Simulation summary

| formula | space group | method | result |
|---|---|---|---|
| monoclinic Ca3Co2O6 | C2/c | r2SCAN+U | elastic stiffness constant C46 -2.7 GPa |
| SrFeCr2O8 | C2/m | r2SCAN+U | elastic stiffness constant C44 20.1 GPa; elastic stiffness constant C55 27.0 GPa; elastic stiffness constant C66 27.9 GPa; elastic stiffness constant C15 15.3 GPa; elastic stiffness constant C25 -11.8 GPa; elastic stiffness constant C35 1.0 GPa |
| orthorhombic Ir3B2 | Imma | DFT (r2SCAN) | elastic stiffness constant C44 31.1 GPa; elastic stiffness constant C55 172 GPa; elastic stiffness constant C66 106 GPa |
| monoclinic Y3PtSi3 | C2/m | DFT (r2SCAN) | elastic stiffness constant C44 76.3 GPa; elastic stiffness constant C55 57.0 GPa; elastic stiffness constant C66 70.7 GPa; elastic stiffness constant C15 2.1 GPa; elastic stiffness constant C25 5.5 GPa; elastic stiffness constant C35 10.2 GPa |
| orthorhombic Ca3Ni2Zn9 | Immm | DFT (r2SCAN) | elastic stiffness constant C11 137 GPa; elastic stiffness constant C12 44.8 GPa; elastic stiffness constant C13 52.9 GPa; elastic stiffness constant C22 88.4 GPa; elastic stiffness constant C23 47.7 GPa; elastic stiffness constant C33 96.2 GPa |
| Pd3Cu2Au2 | C2/m | DFT (r2SCAN) | elastic stiffness constant C11 244 GPa; elastic stiffness constant C12 140 GPa; elastic stiffness constant C13 123 GPa; elastic stiffness constant C22 212 GPa; elastic stiffness constant C23 162 GPa; elastic stiffness constant C33 221 GPa |
| monoclinic La2B3C2 | P2/m | DFT (r2SCAN) | elastic stiffness constant C44 7.0 GPa; elastic stiffness constant C55 15.1 GPa; elastic stiffness constant C66 75.8 GPa; elastic stiffness constant C15 0.2 GPa; elastic stiffness constant C25 -12.9 GPa; elastic stiffness constant C35 54.6 GPa |
| monoclinic Sr2Ru2Ge2C | C2/m | DFT (r2SCAN) | elastic stiffness constant C44 47.4 GPa; elastic stiffness constant C55 33.4 GPa; elastic stiffness constant C66 44.2 GPa; elastic stiffness constant C15 -4.3 GPa; elastic stiffness constant C25 11.6 GPa; elastic stiffness constant C35 -22.6 GPa |